Calculated properties

Compound  Space group  Case  Theory  Remark  ΔH_f [eV per atom]
VMoC2  P3m1  4 + 4 superlattice  LDA  doubtful: it includes the strain energy of another functional's geometry  -0.16
La2NiPdO6  R-3  -  r2SCAN+U  -  -2.42